- orthorhombic ZnNi4O6 (Cmcm): r2SCAN+U volume dependence of the magnetic moment, ∂ln m/∂ln V 0.35, bulk modulus 192 GPa
- P-3m1 HfS2(0001) on F-43m CuI(110): r2SCAN+rVV10 with HSE06 band edges valence band offset of HfS2 with respect to CuI -0.743 eV, conduction band offset of HfS2 with respect to CuI -1.45 eV
- tetragonal FrLiMgSe2 (I-4m2): hybrid DFT (HSE06) theoretical smallest direct gap 3.54 eV, theoretical energy gap including spin-orbit interaction 3.36 eV, theoretical direct band gap with SOC 3.36 eV
- trigonal TiPt2S3Se3 (P3m1), -1.6% biaxial strain in the (0001) plane: DFT (LDA) theoretical band-gap energy 0.0 eV
- tetragonal LaAl8 (I4/mmm): DFT (r2SCAN) reflectance at 450 nm 78 %, reflectance at 550 nm 76 %, reflectance at 633 nm 78 %, reflectance at 650 nm 79 %
- monoclinic Cu2Mn3O8 (C2/m): r2SCAN+U B/G 2.10, vl 6.98 km/s, shear-wave speed cs 3.76 km/s, Debye sound velocity vD 4.20 km/s, ΘD 579 K, κph,min 1.7 W m-1 K-1
- trigonal SrPtAsO6 (P312): DFT (r2SCAN) atomic volume 13 Å³ per atom
- tetragonal PbCo2F8 (I-42m): r2SCAN+U splitting between the top valence band and the next same-spin band 0.60 eV
- orthorhombic MoReTe4 (Pmmn): vdW-DF-cx theoretical band-gap energy 0.0 eV
- monoclinic MgGeP2O8 (C2/m): B3PW91 theoretical minimum direct band gap 5.868 eV
- trigonal Ba6N3HBr2 (P-3m1): r2SCAN+rVV10 shifted to the HSE06 gap theoretical E_onset − Eg 0.38 eV, threshold energy for direct absorption of 10 per micrometer 2.86 eV, direct absorption coefficient at 589 nm 0.17 per μm, ideal solar cell efficiency for a 0.5 μm thick absorber with direct absorption only 14.4 %
- β-MnS (F-43m): hybrid HSE06, quasi-harmonic to first order αL (directional avg., 300 K, HSE06) 3.5 ppm/°C, mean linear thermal expansion coefficient from 300 to 1000 K calculated with HSE06 4.3 ppm/°C, average Grüneisen parameter at 300 K (HSE06) 0.36, (∂P/∂T)_V at 300 K (HSE06) 0.62 MPa/K
- K2C6O4Br2·2H2O (P21/c): r2SCAN+rVV10 formation enthalpy -0.9 eV per atom
- orthorhombic Mo2OsB2 (Pnnm): DFT (r2SCAN) compression modulus 339 GPa
- tetragonal ordered VNiGe0.5Si0.5 (P4mm): DFT (r2SCAN) calculated density 7.087 g cm⁻³, nearest-neighbor distance averaged over all atoms 2.351 Å, unit-cell parameter a 3.454 Å, unit-cell parameter c 6.283 Å, average distance from the V site to its 13 nearest neighbors 2.773 Å
- tetragonal PmZnSbO (P4/nmm): DFT (r2SCAN) Sb quadrupolar coupling constant CQ (absolute value) 64.6 MHz, highest nuclear quadrupole resonance frequency of antimony 19.4 MHz, principal EFG component Vzz at the O site 0.011 ×10²¹ V/m², asymmetry parameter of the electric field gradient at O 0.00, O quadrupolar coupling constant CQ (absolute value) 0.0070 MHz, highest nuclear quadrupole resonance frequency of oxygen 0.0021 MHz
- Fe on top of diamond(110): r2SCAN with HSE06 band edges (remark: this method failed its lab check) Schottky barrier height for electrons 4.18 eV, Schottky barrier height for holes 1.12 eV; vs experiment: Fe on C (diamond): Schottky barrier for holes 0.54 eV ((001) face, hydrogen-terminated surface, I-V)
- orthorhombic AgInGa6 (Pmm2): DFT (r2SCAN) reflectance dip wavelength 710 nm, minimum reflectance of the dip 79 %
- tetragonal ordered PbZnSe0.5Te1.5 (P-4m2), on the lattice of Cd2Zn2SeTe3: hybrid DFT (HSE06) nearest-neighbor distance averaged over all atoms 2.657 Å, average distance from the Pb site to its 4 nearest neighbors 2.955 Å
- BaAu2BiAs (P21/m): r2SCAN+rVV10 atomic volume 26 Å³ per atom
- tetragonal Ca2Rh4Ga3Sn (P-4m2): DFT (r2SCAN) principal EFG component Vzz at the Ca site 0.27 ×10²¹ V/m², asymmetry parameter of the electric field gradient at Ca 0.52, Ca quadrupolar coupling constant CQ (absolute value) 0.263 MHz, highest nuclear quadrupole resonance frequency of calcium 0.055 MHz, principal EFG component Vzz at the Sn site -6.04 ×10²¹ V/m², asymmetry parameter of the electric field gradient at Sn 0.00
- orthorhombic Ba2InGaSe5 (Cmc21): r2SCAN+rVV10 occupied Ga 4s band center relative to the valence band maximum -6.69 eV, Ga 4p electron count per atom (filled states) 1.7, Se 4p electron count per atom (filled states) 4.9, occupied Se 4p band center relative to the valence band maximum -1.62 eV
- monoclinic CaWO4 (P21/c): DFT (r2SCAN) W 5d electron count per atom (filled states) 3.0, occupied W 5d band center relative to the valence band maximum -4.09 eV, O 2p electron count per atom (filled states) 5.0, occupied O 2p band center relative to the valence band maximum -2.17 eV
- hexagonal LaPd3Au2 (P6/mmm): PET-OMat-S (machine-learned potential) frequency of the lowest Γ-point optical mode (negative values denote imaginary frequencies) -28.21 cm^-1
- triclinic C22H34CoN2O20Zn (P-1): r2SCAN+U+rVV10 distance between the nearest hydrogen and oxygen atoms 0.97 Å, distance between the nearest nitrogen and hydrogen atoms 1.04 Å, distance between the nearest hydrogen and carbon atoms 1.08 Å, distance between the nearest carbon and oxygen atoms 1.26 Å, shortest C–C distance 1.39 Å, distance between the nearest cobalt and oxygen atoms 2.04 Å
- α-MnMoO4, (001) slab, outermost layer 2 O, subsurface Mn, from the bulk band edges: hybrid DFT (HSE06) surface electron affinity 3.5 eV
- rhombohedral ordered SrS0.5Se0.5 (R-3m): DFT (r2SCAN) frequency of the lowest Γ-point optical mode (negative values denote imaginary frequencies) 102.3 cm^-1, mean κ_lat (T = 300 K) 7.229 W m-1 K-1, in-plane (⊥ c) lattice thermal conductivity at 300 K 7.153 W m-1 K-1, κph ∥ c at 300 K 7.379 W m-1 K-1, average lattice thermal conductivity of the isotopically pure crystal at 300 K 7.384 W m-1 K-1
- RbCuNpS3 (Cmcm): DFT (r2SCAN) single-crystal elastic constant C44 9.6 GPa, single-crystal elastic constant C55 32.2 GPa, single-crystal elastic constant C66 18.9 GPa
- CsAl3(Se2O5)3(SeO3)2 (P-62c): hybrid DFT (HSE06) theoretical band-gap energy 5.0 eV
- rhombohedral MnTi(PO4)2 (R3): r2SCAN+U single-crystal elastic constant C11 205 GPa, single-crystal elastic constant C12 85.2 GPa, single-crystal elastic constant C13 80.5 GPa, single-crystal elastic constant C33 185 GPa, single-crystal elastic constant C44 49.2 GPa, single-crystal elastic constant C14 -2.4 GPa
- orthorhombic Sc3Ni2Si3 (Cmcm), (010) slab, outermost layer 2 Sc, subsurface 2 Si: DFT (r2SCAN) WF 3.3 eV
- cubic ordered Mg0.25Cd0.75Te (P-43m), electrons in the conduction band: HSE06 with spin–orbit coupling Seebeck coefficient S at T = 600 K and doping concentration 1e+18 cm⁻³ -322 μV/K, Seebeck coefficient S at T = 600 K and doping concentration 1e+19 cm⁻³ -145 μV/K, Seebeck coefficient S at T = 600 K and doping concentration 1e+20 cm⁻³ -45 μV/K